PdTi₃N (space group Cmcm, No. 63) by r²SCAN → reflectance at 450 nm 48 %, reflectance at 550 nm 55 %, reflectance at 633 nm 58 %, reflectance at 650 nm 58 %
Al₂IrNiCo₂Fe₂ (space group P4̄m2, No. 115) by r²SCAN → reflectance at 450 nm 59 %, reflectance at 550 nm 55 %, reflectance at 633 nm 53 %, reflectance at 650 nm 52 %
InBiSe₂ (space group C2/m, No. 12) by r2SCAN+rVV10 → reflectance at 450 nm 42 %, reflectance at 550 nm 38 %, reflectance at 633 nm 36 %, reflectance at 650 nm 36 %
Ru₂MoV₃ (space group Cmmm, No. 65) by r²SCAN → reflectance at 450 nm 63 %, reflectance at 550 nm 62 %, reflectance at 633 nm 61 %, reflectance at 650 nm 61 %
AlPd₅Ge (space group P4/mmm, No. 123) by r²SCAN → reflectance at 450 nm 62 %, reflectance at 550 nm 65 %, reflectance at 633 nm 65 %, reflectance at 650 nm 64 %
InRh₂Si (space group Cmcm, No. 63) by r²SCAN → reflectance at 450 nm 37 %, reflectance at 550 nm 43 %, reflectance at 633 nm 47 %, reflectance at 650 nm 48 %
AlZnMg (space group Imma, No. 74) by r²SCAN → reflectance at 450 nm 82 %, reflectance at 550 nm 80 %, reflectance at 633 nm 81 %, reflectance at 650 nm 81 %
ordered Zr₀.₅Ti₀.₅Co₂ (space group F4̄3m, No. 216) by r²SCAN → reflectance at 450 nm 58 %, reflectance at 550 nm 56 %, reflectance at 633 nm 60 %, reflectance at 650 nm 61 %
Sn₇Ir₂La₃ (space group Cmmm, No. 65) by r²SCAN → reflectance at 450 nm 49 %, reflectance at 550 nm 55 %, reflectance at 633 nm 55 %, reflectance at 650 nm 54 %
Rh₅WMg₄ (space group P4/mmm, No. 123) by r²SCAN → reflectance at 450 nm 51 %, reflectance at 550 nm 55 %, reflectance at 633 nm 59 %, reflectance at 650 nm 60 %
Al₂PtHf₂ (space group P4/mbm, No. 127) by r²SCAN → reflectance at 450 nm 50 %, reflectance at 550 nm 49 %, reflectance at 633 nm 51 %, reflectance at 650 nm 51 %
Ga₈In₆Mg (space group R3̄, No. 148) by r²SCAN → reflectance at 450 nm 87 %, reflectance at 550 nm 86 %, reflectance at 633 nm 85 %, reflectance at 650 nm 85 %
PtCo₃Sc₄ (space group Pmmm, No. 47) by r²SCAN → reflectance at 450 nm 49 %, reflectance at 550 nm 44 %, reflectance at 633 nm 48 %, reflectance at 650 nm 48 %
Ru5Ir3 (space group Pmm2) by r²SCAN → reflectance at 450 nm 72 %, reflectance at 550 nm 69 %, reflectance at 633 nm 67 %, reflectance at 650 nm 66 %
In5Sn6 (space group C2/m) by r²SCAN → reflectance at 450 nm 81 %, reflectance at 550 nm 80 %, reflectance at 633 nm 80 %, reflectance at 650 nm 80 %
Ga₄IrRh₃La₂ (space group P4̄m2, No. 115) by r²SCAN → reflectance at 450 nm 55 %, reflectance at 550 nm 57 %, reflectance at 633 nm 52 %, reflectance at 650 nm 53 %